DFT-PBEsol gives Zn₂Ge₃O₈ [C2/m, No. 12] a unit-cell volume of 270.8 Å³, a number of atoms in the cell of 26 and a volume per atom of 10.42 Å³.
DFT-PBE gives MgGeO₃ (magnesium metagermanate) [C2/m, No. 12] a unit-cell volume (20 atoms) of 228.1 Å³.